[r²SCAN+rVV10] AuPSe4 (P-1): bulk/shear modulus ratio = 1.91, longitudinal speed of sound = 2.24 km/s, shear sound velocity = 1.25 km/s, Debye sound velocity vD = 1.39 km/s, T_Debye = 135 K, minimum lattice thermal conductivity κ_min = 0.28 W/(m·K)